Compound & Symmetry & Theory & Result \\
\hline
Hf$_{2}$(CN$_{2}$)N$_{2}$ & P$\bar{3}$m1 & r2SCAN & unit-cell volume (Z = 1) 86.03 Å³ \\
MnCr2N3 & P6322 & r2SCAN & unit-cell volume (12 atoms) 108.1 Å³ \\
R8 Ge & R-3 & PET-OMAD-S (machine-learned potential) & unit-cell volume (hexagonal axes) 489.4 Å³; number of atoms in the cell 24; volume per atom 20.39 Å³ \\
CaAlSnN3 & R3m & r2SCAN & unit-cell volume (hexagonal axes, 18 atoms) 222.5 Å³; volume per atom 12.36 Å³ \\